Calculated properties

Crystal; Symmetry; Case; Theory; Remark; Result
barium calcium selenide BaCa₂Se₃; P3̄m1, No. 164; T = 300 K; r²SCAN+rVV10; -; "lattice thermal conductivity within one 100 nm grain (a) 3.9 W/(m K); lattice thermal conductivity within one 100 nm grain (b) 3.9 W/(m K); lattice thermal conductivity within one 100 nm grain (c) 2.8 W/(m K)"
fcc Ir; Fm-3m; dilute Se solute; r2SCAN; it replaces Ir; "heat of solution from its element 2.77 eV; heat of solution at saturation 3.40 eV; change of volume 3.0 Å³ per solute atom; strongest binding with a neighbouring vacancy 0.80 eV"
sodium cadmium uranium nitride Na₄CdU₃N₈; R3̄m, No. 166; substitutional Li on the Cd site; HSE06; -; "transition level above valence band (0/-1) 0.04 eV; transition level below conduction band (0/-1) 2.23 eV"
strontium ruthenium tantalum oxide SrRuTaO₆; P312, No. 149; (101̄1) face, O termination above O and Ru, from the bulk band edges; r2SCAN; -; surface electron affinity 5.2 eV
copper diselenite; C2/c, No. 15; -; r²SCAN+U+rVV10; -; net moment 0.0 μB per atom
potassium gold phosphide K₂AuP; Cmcm, No. 63; -; r²SCAN+rVV10 shifted to the HSE06 gap; -; "refractive index at long wavelengths 2.61; electronic permittivity 6.83; refractive index at 589 nm 3.29; birefringence at long wavelengths 0.641; birefringence at 589 nm 1.217; onset of direct absorption at 1 per μm 2.04 eV"
magnesium nickel boride MgNi₃B₂; P6₄22, No. 181; -; r2SCAN; -; "mean linear thermal expansion at 300 K 9.3 ppm/K; mean linear thermal expansion from 300 to 1000 K 11.0 ppm/K; fully quasi harmonic thermal expansion at 300 K 9.7 ppm/K; electrons part of thermal expansion 0.1 ppm/K; mean Gruneisen parameter at 300 K 1.66; thermal pressure at 300 K 5.6 MPa/K"
Ni-Pd-Au compound NiPdAu₂; P4/mmm, No. 123; -; r²SCAN+SOC; -; "orbital moments (spins along a, Ni) 0.078 μB; orbital moments (spins along c, Ni) 0.035 μB"